Calculated properties

Sc5Co4Al in P4/mmm by r²SCAN -> log moment slope with log volume 1.91, hydrostatic bulk modulus 91.7 GPa
SnInO4 in I-4m2 by r²SCAN -> volume 14.4 Å³ per atom
Al3Zn7 in C2/m by PBEsol -> volume 14.9 Å³ per atom
GaNH2 in P3m1 by LDA -> calculated smallest direct gap 3.436 eV